At the r²SCAN level, Ca1 Fe2 Ge4 Ir2 Sr1 in C222 shows a volume of the conventional unit cell of 364.3 Å³ and a number of atoms in the cell of 20.
At the r²SCAN level, Cr3 Mo1 W2 in Amm2 shows a unit cell volume (12 atoms) of 164.3 Å³.
According to rVV10, α-CO (remark: doubtful: two programs disagree under rVV10) has a unit cell volume (Z = 4) of 159.8 Å³.
At the r2SCAN+U level, La2 Ni1 O6 Rh1 in P2$_1$/m shows a unit cell volume (20 atoms) of 246.6 Å³ and a volume per atom of 12.33 Å³.
According to r2SCAN+SOC, Sb2 Sn2 Te5 in Cm has a volume of the unit cell (18 atoms) of 613.0 Å³.
According to GGA-PBEsol, Co3 Ni1 in C2/m has a unit-cell volume of 82.83 Å³ and a number of atoms in the cell of 8.
At the r²SCAN level, rhombohedral CsGeBr$_3$ shows a volume of the conventional unit cell (hexagonal axes, 15 atoms) of 550.6 Å³.
According to HSE, Ca1 Cu1 La1 Pt1 in Amm2 has a conventional cell volume (Z = 2) of 198.2 Å³ and a volume per atom of 24.78 Å³.
According to GGA-PBE, PdPtF6 in R-3 has a conventional cell volume (hexagonal axes, Z = 3) of 345.8 Å³.
According to PW91, zinc-blende CdO has a volume of the unit cell (Z = 4) of 136.0 Å³ and a volume per atom of 17.00 Å³.
According to vdW-DF-cx, C1 Ca2 Cu1 Ir1 in P4/mmm has a unit cell volume of 95.19 Å³ and a number of atoms in the cell of 5.
According to SevenNet-0 (machine-learned potential), Ag1 Cu3 Ni1 Rh1 in I4/mmm has a conventional cell volume of 316.4 Å³, a number of atoms in the cell of 24 and a volume per atom of 13.18 Å³.